{"formula": "Cr2NaKO4", "sg": "No. 166", "xc": "r²SCAN+U", "total spin moment [μB per formula unit]": 0.00}